| crystal | space group | theory | remark | result | measured |
|---|---|---|---|---|---|
| ordered ZnS0.8Se0.2 | I-4 | Stillinger-Weber (force field) | - | single-crystal elastic constant C44 31.28 GPa; ν (Hill average) 0.339; isotropic aggregate V_P 5.201 km s⁻¹; transverse sound velocity v_t of the polycrystalline aggregate 2.569 km s⁻¹; θ_D from elastic constants 313.3 K | - |
| Hg3BeSTe3 | R3m | PBEsol | - | single-crystal elastic constant C44 14.29 GPa; ν (Hill average) 0.352; isotropic aggregate V_P 3.068 km s⁻¹; transverse sound velocity v_t of the polycrystalline aggregate 1.466 km s⁻¹; θ_D from elastic constants 159.7 K | - |
| La6IrCo | R-3 | PET-OMat-S (machine-learned potential) | - | single-crystal elastic constant C44 12.21 GPa; ν (Hill average) 0.347; isotropic aggregate V_P 2.767 km s⁻¹; transverse sound velocity v_t of the polycrystalline aggregate 1.339 km s⁻¹; θ_D from elastic constants 138.0 K | - |
| wurtzite cadmium sulphide | - | PET-OMAD-S (machine-learned potential) | - | single-crystal elastic constant C44 14.49 GPa; ν (Hill average) 0.374; isotropic aggregate V_P 4.121 km s⁻¹; transverse sound velocity v_t of the polycrystalline aggregate 1.851 km s⁻¹; θ_D from elastic constants 213.2 K | C44 = 14.3 GPa (hexagonal, single crystal), Poisson's ratio = 0.38 (hexagonal, 293 K, polycrystal average from single-crystal data), longitudinal speed of sound = 4500 m/s (hexagonal, point group 6mm, single crystal, extensional mode), transverse speed of sound = 1.8 km/s (300 K), Debye temperature = 219.32 K (wurtzite, from elastic constants) |
| Ti3Co2Ni3 | P-62m | PET-OMat-S (machine-learned potential) | - | single-crystal elastic constant C44 57.01 GPa; ν (Hill average) 0.359; isotropic aggregate V_P 5.731 km s⁻¹; transverse sound velocity v_t of the polycrystalline aggregate 2.691 km s⁻¹; θ_D from elastic constants 385.3 K | - |
| AgCd2InS4 | I-42m | PET-MAD-S 1.6 (machine-learned potential) | - | single-crystal elastic constant C44 19.27 GPa; ν (Hill average) 0.394; isotropic aggregate V_P 3.947 km s⁻¹; transverse sound velocity v_t of the polycrystalline aggregate 1.649 km s⁻¹; θ_D from elastic constants 190.0 K | - |
| strontium zinc oxide | P4/mmm | PET-OMat-S (machine-learned potential) | - | single-crystal elastic constant C44 32.17 GPa; ν (Hill average) 0.284; isotropic aggregate V_P 5.508 km s⁻¹; transverse sound velocity v_t of the polycrystalline aggregate 3.028 km s⁻¹; θ_D from elastic constants 414.1 K | - |
| AlGa3Se4F4 | P3m1 | PET-MAD-S 1.6+D3(BJ) (machine-learned potential) | - | single-crystal elastic constant C44 12.46 GPa; ν (Hill average) 0.253 | - |
| Ti3Cu2Al | P4/mmm | PET-OMat-S (machine-learned potential) | - | single-crystal elastic constant C44 77.47 GPa; ν (Hill average) 0.335; isotropic aggregate V_P 5.633 km s⁻¹; transverse sound velocity v_t of the polycrystalline aggregate 2.804 km s⁻¹; θ_D from elastic constants 380.0 K | - |
| Y2Hf2Co3 | R-3m | SevenNet-0 (machine-learned potential) | doubtful: it relaxed to a cell whose proportions differ from the given one's by over 8% | single-crystal elastic constant C44 28.39 GPa; ν (Hill average) 0.388; isotropic aggregate V_P 3.690 km s⁻¹; transverse sound velocity v_t of the polycrystalline aggregate 1.577 km s⁻¹; θ_D from elastic constants 194.2 K | - |
| Na3CdF6 | R3 | SevenNet-l3i5 (machine-learned potential) | - | single-crystal elastic constant C44 17.23 GPa; ν (Hill average) 0.334; isotropic aggregate V_P 4.162 km s⁻¹; transverse sound velocity v_t of the polycrystalline aggregate 2.078 km s⁻¹; θ_D from elastic constants 282.3 K | - |
| In4B3As7 | R3m | PET-OMAD-S (machine-learned potential) | - | single-crystal elastic constant C44 25.46 GPa; ν (Hill average) 0.321; hardness (Vickers, empirical estimate) 4.124 GPa; isotropic aggregate V_P 4.309 km s⁻¹; transverse sound velocity v_t of the polycrystalline aggregate 2.212 km s⁻¹; θ_D from elastic constants 264.9 K | - |
| GeBiSe3 | P-31m | rVV10 | - | single-crystal elastic constant C44 9.46 GPa; maximum phonon frequency at Γ (simulation cell) 295.3 cm^-1; ν (Hill average) 0.298 | - |
| Au2Pb5 | R-3m | MACE-MPA-0 (machine-learned potential) | - | single-crystal elastic constant C44 13.63 GPa; ν (Hill average) 0.414; isotropic aggregate V_P 2.160 km s⁻¹; transverse sound velocity v_t of the polycrystalline aggregate 0.829 km s⁻¹; θ_D from elastic constants 89.88 K | - |
| Sr2HfNbO6 | P4/mmm | MACE-MPA-0 (machine-learned potential) | - | single-crystal elastic constant C44 63.29 GPa; ν (Hill average) 0.282; isotropic aggregate V_P 6.490 km s⁻¹; transverse sound velocity v_t of the polycrystalline aggregate 3.577 km s⁻¹; θ_D from elastic constants 493.2 K | - |
| La4Ag2PbGa | R-3m | PET-OMat-S (machine-learned potential) | - | single-crystal elastic constant C44 13.85 GPa; ν (Hill average) 0.351; isotropic aggregate V_P 3.027 km s⁻¹; transverse sound velocity v_t of the polycrystalline aggregate 1.451 km s⁻¹; θ_D from elastic constants 157.9 K | - |